At the r2SCAN+rVV10 level, Bi6 In12 Sr1 [R-3] shows a total DOS at the Fermi energy calculated with SOC of 0.46 per eV per atom. According to r2SCAN+rVV10, La6 N1 P2 Te3 [C2/m] has a total DOS at the Fermi energy calculated with SOC of 0.47 per eV per atom. According to DFT (r2SCAN), Al1 Au1 Hf2 [Amm2] has a total DOS at the Fermi energy calculated with SOC of 0.78 per eV per atom. According to DFT (r2SCAN), Nb1 Sc6 Te2 [P-62m] has a total DOS at the Fermi energy calculated with SOC of 0.85 per eV per atom. According to r2SCAN+rVV10, Ir1 La4 P1 S2 [P2/m] has a total DOS at the Fermi energy calculated with SOC of 0.72 per eV per atom and a cohesion energy calculated with SO coupling of 5.97 eV/atom. According to r2SCAN+rVV10, Sr3Pa2PuAs6 [C2/m] has a total DOS at the Fermi energy calculated with SOC of 0.74 per eV per atom. According to DFT (r2SCAN), B4 Lu1 Os1 [Pbam] has a total DOS at the Fermi energy calculated with SOC of 0.14 per eV per atom and a cohesion energy calculated with SO coupling of 6.75 eV/atom. According to DFT (r2SCAN), In1 Sn1 Ti6 [Pm-3] has a total DOS at the Fermi energy calculated with SOC of 0.71 per eV per atom. At the r2SCAN+rVV10 level, SbTe [P-3m1] shows a total DOS at the Fermi energy calculated with SOC of 0.04 per eV per atom. According to DFT (r2SCAN), Fe1 Nb1 Pt6 [P4/mmm] has a total DOS at the Fermi energy calculated with SOC of 0.47 per eV per atom and a cohesion energy calculated with SO coupling of 5.72 eV/atom. At the DFT (r2SCAN) level, Au1 C1 Hf2 [Cmcm] shows a total DOS at the Fermi energy calculated with SOC of 0.49 per eV per atom. At the DFT (r2SCAN) level, Hf4 Mn1 Sb2 Zr1 [I4/mcm] shows a total DOS at the Fermi energy calculated with SOC of 0.71 per eV per atom. According to DFT (r2SCAN), Au4 Pd3 Pt1 [I4/mmm] has a total DOS at the Fermi energy calculated with SOC of 0.59 per eV per atom. According to DFT (r2SCAN), Ga3 Ir2 La3 [C2/m] has a total DOS at the Fermi energy calculated with SOC of 0.41 per eV per atom. According to DFT (r2SCAN), BaAgAuGe2 [I-4m2] has a total DOS at the Fermi energy calculated with SOC of 0.35 per eV per atom. According to DFT (r2SCAN), Ni2 Sc1 Sn1 [P63/mmc] has a total DOS at the Fermi energy calculated with SOC of 0.33 per eV per atom. At the DFT (r2SCAN) level, Al6 Ca1 Pt4 [P-6m2] shows a total DOS at the Fermi energy calculated with SOC of 0.39 per eV per atom and a cohesion energy calculated with SO coupling of 5.04 eV/atom. According to DFT (r2SCAN), Au3 Cu2 La3 [Cmcm] has a total DOS at the Fermi energy calculated with SOC of 0.71 per eV per atom. According to DFT (r2SCAN), Mg2 Pt1 Sr2 [C2/c] has a total DOS at the Fermi energy calculated with SOC of 0.64 per eV per atom. At the DFT (r2SCAN) level, Co1 Ir5 Mo2 [Amm2] shows a total DOS at the Fermi energy calculated with SOC of 0.64 per eV per atom. At the DFT (r2SCAN) level, Ta2MnCo9 [P4/mmm] shows a total DOS at the Fermi energy calculated with SOC of 0.72 per eV per atom and a cohesion energy calculated with SO coupling of 5.02 eV/atom. At the r2SCAN+rVV10 level, La4PtAsTe2 [P2/m] shows a total DOS at the Fermi energy calculated with SOC of 0.65 per eV per atom. According to DFT (r2SCAN), Ag2 Au8 Mn1 [C2/m] has a total DOS at the Fermi energy calculated with SOC of 0.29 per eV per atom. According to DFT (r2SCAN), Ca1 Ga1 Ir1 [Pnma] has a total DOS at the Fermi energy calculated with SOC of 0.46 per eV per atom.